Calculations on AgAuNi6Zn4 (space group I4/mmm) with PET-OMat-S (machine-learned potential) yield a unit cell volume (Z = 2) of 305.7 Å³.
Calculations on Ga3As2Sb (space group P3m1) with PET-MAD-S 1.6 (machine-learned potential) yield a volume of the conventional unit cell (Z = 2) of 298.0 Å³.
With r²SCAN, we obtain for GaIn2P3 (space group I-4m2) a volume of the unit cell of 286.0 Å³, a number of formula units Z of 2 and a volume per atom of 23.83 Å³.
With r²SCAN, we obtain for AgSbSe3 (space group Cmcm) a unit cell volume of 504.3 Å³, a number of atoms in the cell of 20 and a volume per atom of 25.22 Å³.
With PET-MAD-S 1.6 (machine-learned potential), we obtain for ordered Si0.5Ge2.5P4 (space group Pm) a cell volume V of 320.8 Å³ and a number of atoms in the cell of 14.
Calculations on PRu2Zn (space group P4/mmm) with SCAN yield a volume of the conventional unit cell (Z = 1) of 50.68 Å³.
Calculations on BaCu2Si (space group P63/mmc) with r²SCAN yield a volume of the conventional unit cell (Z = 2) of 169.9 Å³.
Calculations on Pd2TlSb (space group P-6m2) with LDA yield a unit cell volume of 79.12 Å³ and a number of formula units Z of 1.